Computed values

Q: What does r2SCAN give for MgGe4O9 (space group C2)?
A: The volume of the unit cell (Z = 2) is 321.9 Å³.

Q: What does PBE0 give for RbTlEr4Ta2W4O24 (space group C2)?
A: The volume of the unit cell (72 atoms) is 977.0 Å³ and the volume per atom is 13.57 Å³.

Task: estimate the PBEsol result for Pb2TeSeO6 (space group Pm).
Answer: volume of the unit cell (Z = 1) 161.9 Å³ and volume per atom 16.19 Å³

Q: What does SevenNet-l3i5+D3(BJ) (machine-learned potential) give for Zr4S3OH4Br4 (space group R3m)?
A: The volume of the unit cell (hexagonal axes) is 869.0 Å³ and the number of formula units Z is 3.